Computed values

| compound | symmetry | functional | shear modulus [GPa] | Young's modulus [GPa] | Poisson ratio | density [g/cm³] | hydrostatic bulk modulus [GPa] | universal anisotropy index | experiment |
|---|---|---|---|---|---|---|---|---|---|
| CaMnSiO4 | Cmcm | r2SCAN+U | 48.1 | 128 | 0.33 | 3.58 | 119 | 1.6 | CaMnSiO4 (glaucochroite, Pnma): density 3.48 g/cm³ |